DFT results

formula; symmetry; system; theory; low-frequency dielectric constant used as input to AMSET; polar phonon effective energy ħω_eff [meV]
ordered SiTe0.5S0.5; Cc, #9; temperature: 900, bands: hse06, carriers: holes, doping: 19; phonons at Γ and the response to a field (r²SCAN+rVV10); 10.7; 16
Na2ZnPbSn4; P1, #1; temperature: 600, bands: hse06, carriers: holes, doping: 19; phonons at Γ and the response to a field (r²SCAN); 31.4; 12
RuSbAs; P21/c, #14; temperature: 600, bands: hse06, carriers: electrons, doping: 19; phonons at Γ and the response to a field (r²SCAN+rVV10); 33.5; 31
InGaN2; I-42d; -; phonons at Γ and the response to a field (r²SCAN); 12.1; 78
Cs4TiSiAs4; I222, #23; temperature: 900, bands: hse06, carriers: holes, doping: 19; phonons at Γ and the response to a field (r²SCAN); 10.5; 13
Ba3SnS; Pnma; temperature: 600, bands: hse06, carriers: holes, doping: 19; phonons at Γ and the response to a field (r²SCAN+rVV10); 20.3; 14
Ba3P14; P21/c, #14; -; phonons at Γ and the response to a field (r²SCAN); 12.4; 13
In16O17; Cm; temperature: 900, bands: hse06, carriers: electrons, doping: 19; phonons at Γ and the response to a field (r²SCAN); 10.9; 49
Sn3As4; P-43m, #215; temperature: 900, bands: hse06, carriers: holes, doping: 19; phonons at Γ and the response to a field (r²SCAN+rVV10); 17.2; 25